r2SCAN meta-GGA run on Cd2Ru(CN)6 (space group P-31m) finished: constant-volume heat capacity at 50 K = 60 J/(mol K), constant-volume heat capacity at 100 K = 128 J/(mol K), constant-volume heat capacity at 200 K = 218 J/(mol K), constant-volume heat capacity at 298 K = 264 J/(mol K), constant-volume heat capacity at 600 K = 315 J/(mol K), constant-volume heat capacity at 1000 K = 342 J/(mol K)
r²SCAN+rVV10 run on CuScTe2 (space group C2/m) finished: constant-volume heat capacity at 50 K = 41.2 J/(mol K), constant-volume heat capacity at 100 K = 74.0 J/(mol K), constant-volume heat capacity at 200 K = 92.0 J/(mol K), constant-volume heat capacity at 298 K = 96.0 J/(mol K), constant-volume heat capacity at 600 K = 98.8 J/(mol K), constant-volume heat capacity at 1000 K = 99.6 J/(mol K)